Crystal  Symmetry  System  Method  Lattice thermal conductivity κ⊥ (normal to c) at 300 K [W/(m K)]  Direction-averaged lattice contribution to the thermal conductivity at 300 K with every element isotopically pure [W/(m K)]
ordered ZnSe0.5S0.5  No. 115  superlattice with a 1 + 1 repeat  DFT-PBEsol  19.26  19.42